Be11C4N2 (C2/m, No. 12) | r2SCAN+rVV10 | mass per unit volume: 2.34 g/cm³ | cohesive energy Ec: 5.43 eV atom⁻¹